First-principles data

Mn2VTi [No. 123] / DFT-r2SCAN / energy above the convex hull: 23 meV atom⁻¹ / cohesive energy: 4.11 eV/atom / density of states at the Fermi energy: 0.79 per eV per atom / γ_band: 7.44 mJ/(mol K²) / density: 6.53 g/cc